Calculated properties

Zn2SF2 (space group P42/nmc) | r²SCAN+rVV10 | net magnetic moment 0.00 μB/formula unit
Bi1 Lu15 O24 (space group R-3) | r2SCAN meta-GGA | net moment 0.00 μB/formula unit
monoclinic UFeGe | r2SCAN meta-GGA (remark: the magnetic order is undecided) | net moment 0.00 μB/formula unit
Ni1 Sn4 Te2 (space group P-3m1) | r2SCAN meta-GGA | net moment per formula unit 0.00 μB
Ca2 Pa1 Si6 (space group P-3m1) | r2SCAN meta-GGA | total magnetic moment per formula unit 0.00 μB
Cd6TeSe5 (space group P3m1) | r²SCAN+rVV10 | magnetic moment 0.00 μB per formula unit
Cr1 F3 (space group R-3c) | PBE0 | magnetic moment 0.00 μB/formula unit
Ba2 Hf1 S4 (space group I4/mmm) | HSE06+D3 | magnetic moment per formula unit 0.00 μB
Au4 Cs1 Li2 (space group P4/mmm) | DFT (PBEsol) | magnetic moment 0.00 μB per formula unit
Bi1 Nb1 Se4 (space group P-1) | r²SCAN+rVV10 | net magnetic moment per f.u. 0.00 μ_B
LiPaO3 (space group R-3) | r2SCAN meta-GGA | magnetic moment per formula unit 0.00 μB
Fe3 O6 Tl1 (space group P2/c) | r2SCAN meta-GGA | magnetic moment 0.00 μB/formula unit